Calculated properties

Crystal; Space group; Method; Result
infinite-layer CaCuO₂; -; PBEsol; "cell volume (4 atoms) 46.12 Å³; volume per atom 11.53 Å³"
Co₂AsSb; Cm, No. 8; PET-OMat-S (machine-learned potential); "unit cell volume 368.6 Å³; number of atoms in the cell 24; volume per atom 15.36 Å³"
TiIn; P4/mmm, No. 123; r²SCAN+rVV10; "cell volume V 37.80 Å³; number of formula units Z 1"
Ba₄MgZn₃Ge₄; Imm2, No. 44; PBEsol; unit-cell volume (24 atoms) 659.2 Å³